DFT results

Q: What does r2SCAN give for SrCu4As3 in P4/mmm?
A: The DOS(EF) is 0.31 per eV per atom.

Q: What does r2SCAN give for Y8PdCu2 in C2/m?
A: The DOS(EF) is 0.84 per eV per atom.

Q: What does r2SCAN give for Nb3Cr8Si8 in Pnma?
A: The DOS(EF) is 0.57 per eV per atom.

Task: estimate the r2SCAN result for ThZr2Sn in Cmcm.
Answer: DOS(EF) 0.72 per eV per atom

Q: What does r2SCAN give for TiNbMoAl in F-43m?
A: The DOS(EF) is 0.13 per eV per atom.

Q: What does r2SCAN give for Rb3Be2F8 in R-3m?
A: The DOS(EF) is 1.01 per eV per atom.

Task: estimate the r2SCAN result for Ca3Ni8Zn in R3m.
Answer: DOS(EF) 0.69 per eV per atom

Q: What does r2SCAN give for ScIr5 in Cmmm?
A: The DOS(EF) is 0.82 per eV per atom.

Task: estimate the r2SCAN result for Sm2Zn17 in P63/mmc.
Answer: DOS(EF) 0.23 per eV per atom

Q: What does r2SCAN give for Ca3Ag8 in Im-3m?
A: The DOS(EF) is 0.41 per eV per atom.

Task: estimate the r2SCAN result for Ta3CoRu2 in Cmmm.
Answer: DOS(EF) 0.73 per eV per atom

Q: What does r2SCAN give for PtAs2 in Pnnm?
A: The DOS(EF) is 0.088 per eV per atom.

Q: What does r2SCAN give for La2RhAgC in P4/mmm?
A: The DOS(EF) is 0.38 per eV per atom.

Q: What does r2SCAN give for La2PdCu3Sb4 in P-4m2?
A: The DOS(EF) is 0.21 per eV per atom.

Q: What does r2SCAN give for NbNiB2 in Pnma?
A: The DOS(EF) is 0.43 per eV per atom.

Q: What does r2SCAN give for ZrRhPdCu in F-43m?
A: The DOS(EF) is 0.44 per eV per atom.